Computed values

trigonal HfS2 (0001)/rhombohedral Bi2Te2S (0001) interface by r2SCAN+rVV10 with HSE06 band edges → valence band offset ΔE_v (positive if lower in the substrate) -1.45 eV
SnNiMg14 (P-6m2) by r2SCAN meta-GGA → bulk resistivity times mean free path along the axis where the product is largest 19.6 ×10⁻¹⁶ Ω m²